Computed values

CaSe (space group P63/mmc)
functional: DFT-PBEsol
cell volume V (4 atoms): 102.9 Å³

Br2 Yb1 (space group Pnnm)
functional: DFT-r2SCAN
cell volume V: 189.4 Å³
number of atoms in the cell: 6
volume per atom: 31.57 Å³

zavaritskite (BiOF)
functional: DFT-HSE06
cell volume V: 91.04 Å³
number of formula units Z: 2

Al2 In1 P2 Sb1 (space group Cm)
functional: DFT-HSE06
cell volume V (24 atoms): 596.1 Å³